compound; space group; case; method; remark; result
NaAu(IO3)4; P1; holes; r2SCAN + SOC; The holes are so heavy that they may hop rather than move in bands, which the calculation assumes; "S (600 K, doping 1e+18 cm⁻³) 781 μV/K; S (600 K, doping 1e+19 cm⁻³) 583 μV/K; S (600 K, doping 1e+20 cm⁻³) 384 μV/K; S (600 K, doping 1e+21 cm⁻³) 185 μV/K"
PtCd₈Zn₇Si₁₆P₃₂; I-4; -; HSE; -; calculated band gap 1.05 eV
CaTi₂O₅ (calcium titanium oxide); Pmmn; 300 K; r²SCAN; -; "upper cut-off frequency enclosing 50% of the integrated spectral thermal conductivity κ(ω) 104 cm^-1; upper cut-off frequency enclosing 90% of the integrated spectral thermal conductivity κ(ω) 400 cm^-1"
Na₃Ag₂HP₄O₁₄; P-1; -; r²SCAN; -; "energy above the convex hull 12 meV per atom; cohesive energy 4.65 eV per atom; mass density 3.39 g/cm^3"
Cs₂SnHgBr₆ (cesium tin mercury bromide); R-3; under biaxial strain of +1.2% in the (0001) plane; mTASK; -; calculated band gap 0.71 eV
Y₃ScGa₂ intermetallic; Ibam; -; r²SCAN; metallic, and in good metals electrons carry most of the heat; "bulk/shear modulus ratio 1.66; vl 4.71 km/s; vt 2.72 km/s; average sound velocity 3.02 km/s; T_Debye 306 K; amorphous limit of the lattice thermal conductivity 0.65 W/mK"
V₉InSn₂ intermetallic; Cmcm; -; r²SCAN; -; "maximum local magnetic moment 1.04 μB; saturation magnetization 0.00 T; Fermi-level spin polarization magnitude 0.00 %; energy of the lowest non-ferromagnetic order relative to the ferromagnetic state -110 meV per magnetic atom"
Sc₇Ga₂Te₂ (scandium gallium telluride); C2/m; wavelength: 633, thickness: 10; r2SCAN+rVV10, for the best-conducting or the mean polarisation; above a zero of ε1 at 1.19 eV that is too damped to count; energy of the lowest-lying plasmon mode for the most conducting or the mean polarization 15.08 eV